Calculated properties

| Formula | Space group | System | Functional | Remark | Result |
|---|---|---|---|---|---|
| monoclinic ZnGaInO4 | P2/m, no. 10 | vacancy–Al defect pair (VZn–AlGa), ordered alloy structure | r²SCAN | the host may rearrange around Al_Ga–v_Zn(+1); a lower state of Al_Ga–v_Zn(+1) may be missing; Al_Ga–v_Zn can rearrange into a lower defect; the host may rearrange around v_Zn(+1); a lower state of v_Zn(+1) may be missing | pair binding energy ((Al_Ga–Vac_Zn)[+1] from Al_Ga[0] + Vac_Zn[+1], positive = bound) 0.04 eV |
| monoclinic HfO2 | P21/c, no. 14 | Si–Sc defect pair (SiHf–ScHf) | HSE06 | some electrons of Sc_Hf–Si_Hf(-3) may be the host's own; some electrons of Si_Hf(-2) may be the host's own | pair binding energy ((Sc_Hf–Si_Hf)[-3] from Sc_Hf[-1] + Si_Hf[-2], positive = bound) -0.16 eV |
| h-BN | P63/mmc | N on B's site next to a vacancy of B | r²SCAN | v_B can rearrange into a lower defect | pair binding energy ((N_B–Vac_B)[+1] from N_B[+1] + Vac_B[0], positive = bound) 2.65 eV; pair binding energy ((N_B–Vac_B)[0] from N_B[+1] + Vac_B[-1], positive = bound) 2.64 eV; pair binding energy ((N_B–Vac_B)[-1] from N_B[0] + Vac_B[-1], positive = bound) 1.22 eV; pair binding energy ((N_B–Vac_B)[-2] from N_B[0] + Vac_B[-2], positive = bound) 1.08 eV |
| monoclinic Ga2O3 | - | Zn–Zn defect pair (ZnGa–ZnGa) | HSE06 | the host may rearrange around Zn_Ga–Zn_Ga(+1) | pair binding energy ((Zn_Ga–Zn_Ga)[+1] from Zn_Ga[0] + Zn_Ga[+1], positive = bound) 1.03 eV |
| alpha-Al2O3 | R-3c | Ga on Al's site next to N on O's site | HSE06 | - | pair binding energy (E_F at midgap, positive = bound) 0.33 eV; pair binding energy (neutral defects, positive = bound) 0.11 eV |
| zinc-blende BAs | - | Si–As defect pair (SiB–AsB) | HSE06 | - | pair binding energy (E_F at the VBM, positive = bound) -0.90 eV; pair binding energy (E_F at midgap, positive = bound) -0.42 eV; pair binding energy (E_F at the CBM, positive = bound) 0.60 eV; pair binding energy (neutral defects, positive = bound) 0.36 eV |
| c-Si | - | Li–Zn defect pair (Li_i–Zn_Si) | HSE06 | - | pair binding energy ((Zn_Si–Li_i)[0] from Zn_Si[-1] + Li_i[+1], positive = bound) 0.77 eV; pair binding energy ((Zn_Si–Li_i)[-1] from Zn_Si[-2] + Li_i[+1], positive = bound) 1.16 eV |
| ZrHfO4 | Pc, no. 7 | La–Al defect pair (LaZr–AlZr), ordered alloy structure | r²SCAN | - | pair binding energy ((Al_Zr–La_Zr)[-2] from Al_Zr[-1] + La_Zr[-1], positive = bound) 0.19 eV |
| α-SnO | - | tin–oxygen divacancy (VSn–VO) | HSE06 | - | pair binding energy (E_F at the VBM, positive = bound) 1.40 eV; pair binding energy (E_F at midgap, positive = bound) 1.34 eV; pair binding energy (neutral defects, positive = bound) 1.95 eV |
| hafnon (HfSiO4) | - | vacancy–N defect pair (VO–NO) | HSE06 | the host may rearrange around N_O–v_O(+6); N_O–v_O(+6) may not be converged | pair binding energy ((N_O–Vac_O)[+6] from N_O[+4] + Vac_O[+2], positive = bound) -1.39 eV |
| zinc-blende InP | F-43m | Mg on In's site next to a vacancy of In | HSE06 | Mg_In–v_In(0) can rearrange into a lower defect; the host may rearrange around Mg_In–v_In(0); Mg_In–v_In can rearrange into a lower defect; v_In(0) can rearrange into a lower defect; the host may rearrange around v_In(0); v_In can rearrange into a lower defect | pair binding energy ((Mg_In–Vac_In)[0] from Mg_In[-1] + Vac_In[0] + h⁺, positive = bound) 1.87 eV |
| zinc-blende GaAs | F-43m | Mg on Ga's site next to Si on As's site | HSE06 | - | pair binding energy (E_F at the VBM, positive = bound) 0.06 eV; pair binding energy (E_F at midgap, positive = bound) -0.73 eV; pair binding energy (E_F at the CBM, positive = bound) -0.86 eV; pair binding energy (neutral defects, positive = bound) 0.06 eV |
| sinoite (Si2N2O) | - | H–vacancy defect pair (H_i–Vac_O) | PBE0 | the atom fills the vacancy | pair binding energy ((Vac_O–H_i)[+1] from Vac_O[0] + H_i[+1], positive = bound) 0.82 eV |
| cubic GaP | - | vacancy–Cd defect pair (VP–CdGa) | HSE06 | v_P(-3) can rearrange into a lower defect; v_P can rearrange into a lower defect; a lower state of v_P(-3) may be missing | pair binding energy (E_F at the CBM, positive = bound) 0.10 eV |
| quartz (SiO2) | P3221, no. 154 | vacancy–Hf defect pair (VSi–HfSi) | r²SCAN | the host may rearrange around Hf_Si–v_Si(-1); Hf_Si–v_Si can rearrange into a lower defect | pair binding energy ((Hf_Si–Vac_Si)[-1] from Hf_Si[0] + Vac_Si[-1], positive = bound) 4.19 eV |
| 2H-MoS2 | P63/mmc | P on S's site next to a vacancy of Mo | HSE06 | P_S–v_Mo can rearrange into a lower defect | pair binding energy ((P_S–Vac_Mo)[-2] from P_S[-1] + Vac_Mo[-1], positive = bound) 0.81 eV |